Calculated properties

Electrons in LaInGeS4 (P21) was studied in HSE06+SOC, where its largest ratio of power factor to scattering time at room temperature equals 10 ×10¹⁰ W/(m K² s), its largest ratio of power factor to scattering time at 600 K equals 19 ×10¹⁰ W/(m K² s) and its largest ratio of power factor to scattering time at 900 K equals 25 ×10¹⁰ W/(m K² s).
Hole transport in Dion–Jacobson Ta₂NdRbO₇ (P4/mmm) was studied in HSE, where its largest ratio of power factor to scattering time at room temperature equals 11 ×10¹⁰ W/(m K² s), its largest ratio of power factor to scattering time at 600 K equals 31 ×10¹⁰ W/(m K² s) and its largest ratio of power factor to scattering time at 900 K equals 46 ×10¹⁰ W/(m K² s).
Within HSE06+SOC, electron carriers in cubic perovskite CdCsF₃ (Pm3̄m) is found to have a largest ratio of power factor to scattering time at room temperature of 2.7 ×10¹⁰ W/(m K² s), a largest ratio of power factor to scattering time at 600 K of 7.6 ×10¹⁰ W/(m K² s) and a largest ratio of power factor to scattering time at 900 K of 14 ×10¹⁰ W/(m K² s).
Within HSE06+SOC, hole transport in beta-PbO₂ is found to have a largest ratio of power factor to scattering time at room temperature of 46 ×10¹⁰ W/(m K² s), a largest ratio of power factor to scattering time at 600 K of 100 ×10¹⁰ W/(m K² s) and a largest ratio of power factor to scattering time at 900 K of 130 ×10¹⁰ W/(m K² s).
Within HSE06+SOC, electrons in Cu2CdSnTe3Se (Cm) is found to have a maximum power factor per unit relaxation time (PF/τ) for Seebeck magnitudes ≥ 100 μV/K at 600 K of 8.6 ×10¹⁰ W/(m K² s).
Holes in In4P6N12S (Cm) was studied in r2SCAN+SOC (remark: The undoped crystal's own electrons and holes change the coefficient by 10 μV/K or more up to 10¹⁹ per cm³ at 900 K, and the second set's often at heavier doping and lower temperature too. Those values hang on the gap, and on giving electrons and holes the same relaxation time. r2SCAN usually makes a gap too narrow. HSE06 gives these bands a gap of 1.52 eV), where its largest ratio of power factor to scattering time at room temperature equals 9.7 ×10¹⁰ W/(m K² s), its largest ratio of power factor to scattering time at 600 K equals 14 ×10¹⁰ W/(m K² s) and its largest ratio of power factor to scattering time at 900 K equals 13 ×10¹⁰ W/(m K² s).
Electron carriers in Sn₂GeF₈ (C2/m) was studied in HSE06+SOC, where its largest ratio of power factor to scattering time at room temperature equals 26 ×10¹⁰ W/(m K² s), its largest ratio of power factor to scattering time at 600 K equals 56 ×10¹⁰ W/(m K² s) and its largest ratio of power factor to scattering time at 900 K equals 72 ×10¹⁰ W/(m K² s).
Within r2SCAN+SOC, electrons in Ni2In-type SrF2 (P63/mmc) is found to have a maximum power factor per unit relaxation time (PF/τ) for Seebeck magnitudes ≥ 100 μV/K at 900 K of 17 ×10¹⁰ W/(m K² s).